Computed values

Formula, Space group, Theory, Result
CuNi₄Ti, R3m, OFR2, "volume of the conventional unit cell (hexagonal axes, 18 atoms) 207.0 Å³; volume per atom 11.50 Å³"
bismuth sulphide (Bi₂S₃), R3̄m, PET-OMat-S+D3(BJ) (machine-learned potential), unit-cell volume (hexagonal axes) 383.2 Å³; number of atoms in the cell 15; volume per atom 25.55 Å³
beta-lithium beryllium silicate, -, DFT-PBE, conventional cell volume 145.1 Å³; number of atoms in the cell 16
Ti4RhN2, Cmcm, DFT-r2SCAN, unit-cell volume 343.6 Å³; number of atoms in the cell 28
hexagonal hafnium diboride, -, DFT-PBEsol, unit cell volume (Z = 1) 29.19 Å³; volume per atom 9.730 Å³
Au₂BiInSn, C2/m, DFT-r2SCAN, volume of the unit cell 506.4 Å³; number of atoms in the cell 20; volume per atom 25.32 Å³
ordered TaSe₁.₂₅S₀.₇₅, Cm, rev-vdW-DF2, unit cell volume (24 atoms) 508.5 Å³; volume per atom 21.19 Å³
Si2GeO6, C2, DFT-PBEsol, unit cell volume 235.5 Å³; number of atoms in the cell 18
ordered CaAl₀.₇₅Ga₀.₂₅AsO, P1, DFT-PBEsol, cell volume V 306.1 Å³; number of atoms in the cell 16; volume per atom 19.13 Å³
Ge₂LaNi₄, I4/mcm, DFT-PBEsol, conventional cell volume (Z = 4) 402.6 Å³
PbSi, Fm3̄m, DFT-PBEsol, unit cell volume (8 atoms) 193.8 Å³
AsInS₄, I4̄, DFT-HSE06, unit cell volume (12 atoms) 325.2 Å³
Ga3ScAl2N6, P31m, DFT-PBE, unit cell volume 141.6 Å³; number of formula units Z 1; volume per atom 11.80 Å³
dipotassium pentasulfide (K₂S₅), P2₁2₁2₁, r²SCAN+rVV10, cell volume V (Z = 4) 711.2 Å³
spinel CuRh2S4, Fd-3m, DFT-PBEsol, unit cell volume 918.8 Å³; number of atoms in the cell 56
CGe₂Sn₃, I4̄m2, MACE-MPA-0 (machine-learned potential), conventional cell volume (Z = 2) 291.4 Å³
cubic dizirconium carbide, -, PET-OMat-S (machine-learned potential), conventional cell volume 831.6 Å³; number of formula units Z 16
Cs₂O₂Sn, P2₁2₁2₁, r²SCAN+rVV10, unit cell volume (Z = 4) 535.4 Å³
CdHg3MgTe5, R3m, DFT-r2SCAN, volume of the unit cell (hexagonal axes) 1054 Å³; number of formula units Z 3; volume per atom 35.13 Å³
BaPtSi3, I4mm, DFT-HSE06, unit-cell volume 194.5 Å³; number of formula units Z 2
Al₂CoSe₄, I4̄2m, r²SCAN+rVV10, unit cell volume 327.7 Å³; number of formula units Z 2
orthorhombic vanadium hemicarbide, -, DFT-PBEsol, volume of the conventional unit cell (12 atoms) 127.3 Å³; volume per atom 10.61 Å³
ordered PbSn₀.₅Si₀.₅As₂, I4̄2m, DFT-PBEsol, cell volume V (16 atoms) 472.8 Å³
silver tantalate (AgTaO₃), R3̄, r²SCAN+D3(BJ), "unit-cell volume (hexagonal axes, 30 atoms) 402.3 Å³; volume per atom 13.41 Å³"
Cr₂MnTa, F4̄3m, DFT-PBEsol, conventional cell volume (Z = 4) 200.5 Å³
calcium dioxide (CaO₂), C2/c, DFT-PBEsol, volume of the conventional unit cell 145.9 Å³; number of atoms in the cell 12; volume per atom 12.15 Å³
Li3LaBi2, P-3m1, DFT-r2SCAN, unit cell volume 147.7 Å³; number of atoms in the cell 6
AlIn₅N₆, P31m, MACE-MPA-0+D3(BJ) (machine-learned potential), unit-cell volume 176.7 Å³; number of atoms in the cell 12
Ho5Pt2Te2, Cmcm, DFT-HSE06, cell volume (36 atoms) 1024 Å³
RhAl3, Pm-3m, PET-OMAD-S (machine-learned potential), volume of the conventional unit cell 56.91 Å³; number of formula units Z 1
Hg₄SeTe₃, P4̄3m, Stillinger-Weber (force field), unit cell volume 258.0 Å³; number of formula units Z 1; volume per atom 32.25 Å³
C₂RbS₆Sc, R3̄, DFT-r2SCAN, "cell volume V (hexagonal axes, Z = 3) 756.9 Å³; volume per atom 25.23 Å³"